| Compound | Space group | Theory | Shear modulus of elasticity [GPa] | E-modulus [GPa] | Poisson's coefficient ν | Volumetric mass density [g/cm^3] | Bulk modulus B [GPa] | Elastic anisotropy (universal index) |
|---|---|---|---|---|---|---|---|---|
| Ti5IrGa2 | I4/mmm | DFT (r2SCAN) | 68.8 | 179 | 0.30 | 7.66 | 149 | 0.55 |